First-principles data

At the HSE06 + spin-orbit coupling level, holes in the valence band of LaGaOS2 [Pbcm] shows a thermopower at 300 K for a doping level of 1e+18 cm⁻³ of 621 μV K⁻¹, a thermopower at 300 K for a doping level of 1e+19 cm⁻³ of 422 μV K⁻¹, a thermopower at 300 K for a doping level of 1e+20 cm⁻³ of 225 μV K⁻¹ and a thermopower at 300 K for a doping level of 1e+21 cm⁻³ of 48 μV K⁻¹.
According to EAM (force field), Ag2CoAu9 [C2/m] has a cell volume per atom of 16.4 A^3/atom.
At the HSE06 + spin-orbit coupling level, conduction electrons in CrB-type NbB shows a thermopower at 600 K for a doping level of 1e+18 cm⁻³ of -21 μV K⁻¹, a thermopower at 600 K for a doping level of 1e+19 cm⁻³ of -21 μV K⁻¹, a thermopower at 600 K for a doping level of 1e+20 cm⁻³ of -20 μV K⁻¹ and a thermopower at 600 K for a doping level of 1e+21 cm⁻³ of -18 μV K⁻¹.
According to r2SCAN, Ca3SeSiC2 [Cmmm] (remark: doubtful: the cell and its end members may not have kept one structure) has a mixing energy relative to Ca3SeC3 and Ca3SeSi3 in the Cmmm structure of 316.6 meV per atom.
At the r2SCAN level, BaNdInO4 [P21/c] (at 300 K) shows a phonon thermal conductivity of 2.1 W/m-K, a lattice thermal conductivity without isotope scattering of 2.1 W/m-K, a lattice thermal conductivity including grain-boundary scattering (100 nm grains) of 1.6 W/m-K, a lattice contribution to the thermal diffusivity of 0.94 mm²/s, a constant-volume heat capacity of 2.21 MJ/(m³ K) and a heat-capacity-weighted anharmonic phonon linewidth as a percentage of frequency of 4.6.
At the r²SCAN+rVV10 with HSE06 band edges level, Cl vacancy in TaI2Cl2 [Immm] (in equilibrium with the phases into which the crystal would decompose) shows a formation energy (E_F = E_g/2) of 0.92 eV.
At the r²SCAN + spin-orbit coupling level, anticotunnite Na2S shows a valence-band spin-splitting energy of 0.00 meV, a valence-band spin-splitting strength α_v of 0.00 eV Å, a magnitude of the conduction-band spin splitting of 0.00 meV and a conduction-band spin-splitting coefficient α of 0.00 eV Å.
According to r2SCAN, BaIr2Ga9 [P6/mmm] has a bulk modulus B of 89 GPa.
According to PBEsol, In3NPSb [P3m1] has a formation energy of 0.15 eV/atom.
According to r2SCAN, largely disordered AlSc deposited on amorphous ZrO2, interfacial oxygen 4.5 nm⁻² (remark: a learned potential made the glass) has a vacuum work function of the electrode cleaved from the insulator of 3.447 eV.
According to r2SCAN, CaRhSn [P4/nmm] has a Bader partial charge averaged over Ca sites of 1.36 e, a Bader partial charge averaged over Rh sites of -0.90 e and a Bader partial charge averaged over Sn sites of -0.46 e.
At the r2SCAN level, YCmV2O8 [I-4m2] shows a per-atom electron population of the occupied Y(4d) states of 1.1, a VBM-referenced center of mass of the occupied Y 4d partial DOS of -3.36 eV, a number of electrons in occupied 6d states per curium atom of 1.1, a center of gravity of occupied Cm 6d states relative to the valence band edge E_v of -3.39 eV, a number of electrons in occupied 5f states per curium atom of 7.1 and a center of gravity of occupied Cm 5f states relative to the valence band edge E_v of -0.43 eV.
According to r²SCAN+U+rVV10, Tl2CuHgBr6 [C2/m] has a V_zz at the Tl nucleus of -3.18 ×10²¹ V/m², a Tl-site field-gradient asymmetry parameter of 0.03, a V_zz at the Cu nucleus of -7.94 ×10²¹ V/m², a Cu-site field-gradient asymmetry parameter of 0.02, a magnitude of e²qQ/h at the Cu site of 42.2 MHz and a highest ν_NQR(Cu) of 21.1 MHz.
According to r2SCAN, SrPdAuIn2 [P4/nmm] has a magnitude of e²qQ/h at the Pd site of 93.7 MHz and a highest ν_NQR(Pd) of 28.1 MHz.
At the HSE06 level, RbLiCoCl4 [P21/m] shows a largest unsigned sphere-projected magnetic moment among cobalt sites of 2.58 μ_B.
At the perturbation theory (r²SCAN) level, chalcopyrite CuInTe2 shows a high-frequency dielectric constant used as input to AMSET of 11.8.